First-principles data

Calculations on AuPtF6 (P-1, no. 2) with r²SCAN yield a site moments (Pt) of 0.05 μB. With HSE06 + SOC, we obtain for InBiBa2O6 (Fm-3m, no. 225) a undoped Seebeck coefficient (600 K) of -508 μV/K and a undoped Seebeck coefficient (900 K) of -340 μV/K. Calculations on ReHf (Pm-3m, no. 221) (in the unit cell of TiRe) with PBEsol yield a density of states within about 0.2 eV of the Fermi level of 0.514 states/eV per atom, a mean Fermi velocity of 9.436 10⁵ m/s, a Drude plasma energy (mean over directions) of 9.293 eV and a resistivity times mean free path, ρλ (mean over directions) of 5.645 10⁻¹⁶ Ω m². Calculations on W2GdNaO8 (I-4, no. 82) with r²SCAN yield an energy above hull of 0.0 meV/atom, a cohesive energy of 6.37 eV/atom, a density of 7.25 g/cm³ and a formation energy with spin-orbit coupling of -2.716 eV/atom. With r²SCAN, we obtain for Zn4PdZr (P6/mmm, no. 191) an electrons per atom (filled shells, Zr 4d) of 3.7, a band centre from the Fermi level (filled shells, Zr 4d) of -2.04 eV, an electrons per atom (filled shells, Pd 4d) of 9.5, a band centre from the Fermi level (filled shells, Pd 4d) of -3.35 eV, an electrons per atom (filled shells, Zn 3d) of 10 and a band centre from the Fermi level (filled shells, Zn 3d) of -7.56 eV. With SevenNet-0 (machine-learned potential), we obtain for AgScS2 (P3m1, no. 156) a lowest optical phonon at the zone centre (negative if imaginary) of 42.19 cm⁻¹. With r²SCAN shifted to the HSE06 gap, we obtain for BiFeIO6 (P-31c) a computed onset above band gap of 0.19 eV, an onset of direct absorption at 10 per μm of 1.45 eV and an efficiency of an ideal solar cell 0.5 μm thick by direct absorption of 27.5 %. With r²SCAN, we obtain for CoMoSi (Pnma, no. 62) a bulk modulus of 262 GPa. Calculations on GaZn2NaSe4 (I-42m, no. 121) with ensemble Monte Carlo (on r²SCAN's valleys corrected by HSE06) yield a fall of the electrons' velocity between the field of its maximum and twice that field of 30 %, a maximum drift velocity of electrons of 1.62 10⁷ cm/s, a field at which electrons reach 90% of their maximum velocity of 33 kV/cm, an electron mobility along the field by Monte Carlo of 530 cm²/(V s), a field at the electrons' peak velocity of 43 kV/cm and a mean energy of electrons at 100 kV/cm of 0.859 eV. Calculations on Pd5Pt6Al (Immm) with r²SCAN yield a nearest neighbours (Pd–Pt) of 2.71 Å, a nearest neighbours (Pt–Al) of 2.71 Å and a nearest neighbours (Pd–Pd) of 2.74 Å. With a dielectric-dependent hybrid + SOC, we obtain for the SrxPb1−xZrO3 (x = 0.5)–BaSnO3 heterointerface on BaSnO3(001) a hole barrier from the first layer into the second of 1.238 eV, a computed first layer's gap of 4.332 eV and a computed second layer's gap of 3.031 eV. Calculations on SnMgBaTe3 (P21/m, no. 11) with r²SCAN and r²SCAN+rVV10 yield an electronic permittivity of 7.75, an ionic permittivity of 12.3, a refractive index of 2.78, a birefringence of 0.429, a reflectance below the gap of 0.222 and an electronic polarisability of 36.5 Å³ per formula unit. Calculations on V4Ti2O9 (P-3c1, no. 165) with r²SCAN+U yield a shear modulus of 96.0 GPa, a Young's modulus of 250 GPa, a Poisson ratio of 0.30, a density of 4.77 g/cm³, a hydrostatic bulk modulus of 209 GPa and a universal anisotropy index of 0.09. Calculations on RuNiZr4 (I422, no. 97) with r²SCAN (remark: metallic, and in good metals electrons carry most of the heat) yield a bulk over shear modulus of 5.69, a longitudinal sound speed of 4.42 km/s, a transverse sound speed of 1.67 km/s, a mean sound speed of 1.89 km/s, a Debye temperature of 210 K and a minimum lattice thermal conductivity of 0.60 W/(m K). With HSE06, we obtain for CaAsO3 (Cmcm) a computed band gap of 0.00 eV. With PET-MAD-S 1.6 (machine-learned potential), we obtain for Li4Na2AsSb (Pmm2, no. 25) an energy of formation of -0.68 eV per atom.